crystal, symmetry, functional, E_form [eV per atom], measured
Be4ZnSe5, I-4m2, r2SCAN, -0.90, -
CsKLi2Te2, P-3m1, PBEsol+D3(BJ), -1.05, -
B2 NiAl, Pm-3m, OFR2, -0.65, "formation enthalpy -117.6 kJ/mol, or -0.60927 eV/atom (298 K)"
SrGdAgSe2S, Cmcm, r²SCAN+rVV10, -1.79, -
WPt2, Immm, r2SCAN, -0.35, -
Be2TeSe, I-42d, HSE06+D3, -0.67, -
ZrPtGe2, P4/nmm, PBEsol, -0.71, -
Ti4CoPd, P4/mmm, r2SCAN, -0.37, -